Calculated properties

compound  symmetry  system  method  remark  result  lab value
SrCdAsH  P4/nmm  -  PBEsol, harmonic  -  highest phonon frequency calculated with PBEsol 908 1/cm; most negative imaginary-mode wavenumber calculated with the PBEsol functional (0 if none) 0 1/cm; lowest ω_opt(Γ) (PBEsol, negative if imaginary) 71 1/cm; PBEsol strontium phonon band center 106 1/cm; PBEsol rms displacement of Sr along one axis at 298 K 0.108 Å  -
ThCr2Si2-type BaNi2As2  -  -  r2SCAN meta-GGA  -  solar absorptance of a flat surface 49 %; Q_LSP (−ε′/ε″) at 555 nm 0.00; reflectance at 555 nm 33 %; reflectance difference between polarizations at 555 nm 30 points; intermediate-to-maximum principal plasma frequency ratio 1  -
Rb9Mn2Sb2Cl7  I4/mmm, tetragonal  -  r2SCAN+rVV10  -  density 3.31 g/cm3; E_compound − E_competing phases 12 meV atom⁻¹; atomization energy per atom 3.20 eV per atom  -
Sc2SeN  P4/mmm, tetragonal  -  PET-OMAD-S (machine-learned potential)  -  volume per atom 15.4 Å³/atom  -
cubic SnTe  -  -  DFT (PBEsol)  -  longitudinal sound speed in the polycrystalline material 3.690 km/s; aggregate shear-wave velocity V_S 2.175 km/s; Debye characteristic temperature from elastic data 228.8 K  longitudinal speed of sound = 3.23 km/s (298 K), transverse speed of sound = 1750 m/s, or 1.75 km/s (ultrasonic pulse echo), Debye temperature = 132 K (cubic)
LiRh2Sn  Fm-3m, cubic  -  PBEsol with the coupling to phonons  -  Sommerfeld coefficient 3.19 mJ/(mol K²)  -
ZrCuSiAs-type LaZnAsO  -  temperature: 300  Boltzmann equation in PET-MAD (on a structure that the potential relaxed and DFT didn't)  -  MFP below which phonons contribute 50% of κ_lat at 300 K (ML potential, BTE) 21.1 nm  -
KSmTe2  R-3m, rhombohedral  -  r2SCAN meta-GGA  -  electronic contribution to the dielectric constant from r2SCAN 6.07  -
YRh2Pb  Fm-3m, cubic  -  r2SCAN meta-GGA  -  maximum on-site magnetic moment 0.41 μB; net magnetization 0.13 T; absolute value of the spin polarization at E_F 26 %; ferromagnetic stabilization energy relative to the lowest competing magnetic order 16 meV per magnetic atom  -
CoSiO3  P21, monoclinic  -  r2SCAN+U  -  maximum on-site magnetic moment 2.52 μB; net magnetization 0.00 T; ferromagnetic stabilization energy relative to the lowest competing magnetic order -16 meV per magnetic atom  -
10^19.55 cm⁻³ Ga-doped Si–10 at.% Ge grown at a temperature of 650 °C  -  -  VASP (PBEsol)  an upper limit  common logarithm of the compensating charge per cubic centimetre 12  -
antiperovskite Co3ZnN  -  j: 0.44, double counting: fixed, kelvin: 600  PBEsol+DMFT at 600 K with J = 0.44 eV and a fixed double counting, paramagnetic  -  gap in the paramagnetic DMFT spectral function 0.0 eV; DMFT mass enhancement 1.7; DMFT electronic specific heat coefficient per formula unit 29.9 mJ/(mol K²); max. long-lived local moment m_z (DMFT, PM phase) 0.4 μB; largest equal-time local moment ⟨m_z²⟩^(1/2) from dynamical mean-field theory (DMFT) 1.39 μB  -
SbPO2Cl6  C2/m, monoclinic  -  r2SCAN+D4  -  density 2.59 g/cm3; E_compound − E_competing phases -13 meV atom⁻¹  -
YB2  I4/mmm, tetragonal  on the lattice of YC2  r2SCAN meta-GGA  -  D(E) averaged from about 0.2 eV below to about 0.2 eV above E_F 0.432 states/eV per atom; mean carrier speed at the Fermi energy 6.385 10⁵ m/s; Drude ħω_p (rms average over x, y and z) 6.085 eV; bare in-plane plasma frequency ω_p,ab 4.558 eV; c-axis Drude plasma frequency 8.340 eV; direction-averaged ρλ 9.258 10⁻¹⁶ Ω m²  -
IrInAs  F-43m, cubic  -  TPSS  -  D(E) averaged from about 0.2 eV below to about 0.2 eV above E_F 0.502 states/eV per atom; mean carrier speed at the Fermi energy 6.065 10⁵ m/s  -
orthorhombic NiGe  Pnma, orthorhombic  (001) facet, 11.5 Å film  DFT (PBEsol)  -  work function Φ 4.44 eV  -